hexagonal BaSnGe3O9 in P-6c2, hexagonal by rigid-ion Morse (force field) → volume of the conventional unit cell (Z = 2) 449.3 Å³, volume per atom 16.05 Å³
orthorhombic manganese ditelluride (MnTe2) in Cmce, orthorhombic by LDA → unit cell volume 276.9 Å³, number of formula units Z 4
orthorhombic Zr5In7Ga5Sn3 in F222, orthorhombic by r2SCAN → conventional cell volume (80 atoms) 1652 Å³, volume per atom 20.65 Å³
RuNiCu in P3m1 by PBEsol → unit-cell volume 35.68 Å³, number of formula units Z 1
cubic distrontium germanide (Sr2Ge) in Fm-3m, cubic by r2SCAN → volume of the conventional unit cell 447.0 Å³, number of atoms in the cell 12
cubic carbon (C) in Fd-3m, cubic by PBEsol, at 300 K with vibrations, on the crystal relaxed again in that → unit cell volume 45.44 Å³, number of atoms in the cell 8
cubic potassium hexafluoronickelate(IV) (K2NiF6) in Fm-3m, cubic by r2SCAN → unit cell volume 519.5 Å³, number of formula units Z 4, volume per atom 14.43 Å³
hexagonal InNbS2 in P-6m2, hexagonal by r²SCAN+rVV10 → cell volume (4 atoms) 78.88 Å³
MgZnSi2O6 in I222 by r2SCAN → cell volume 558.2 Å³, number of atoms in the cell 40, volume per atom 13.95 Å³
monoclinic KLiCuI3 in P21/m, monoclinic by r²SCAN+rVV10 → unit-cell volume (Z = 2) 381.1 Å³, volume per atom 31.76 Å³
monoclinic Ba4GeTeIBr in P2/m, monoclinic by PBEsol → unit cell volume 323.4 Å³, number of atoms in the cell 8
monoclinic antimony selenide (Sb2Se3) in C2/m, monoclinic by HSE06+D3 → volume of the unit cell 516.2 Å³, number of formula units Z 4
NaLaTiO4 in P4/nmm by r2SCAN → unit-cell volume (14 atoms) 185.1 Å³
trigonal Na3TaNb2O9 in P-3m1, trigonal by PET-OMat-S (machine-learned potential) → conventional cell volume (Z = 1) 191.7 Å³
Nb6Mn4AgPd in I4/mmm by PBEsol → cell volume V 356.7 Å³, number of formula units Z 2
stannite-type silver zinc tin sulfide by LDA → unit cell volume (16 atoms) 350.6 Å³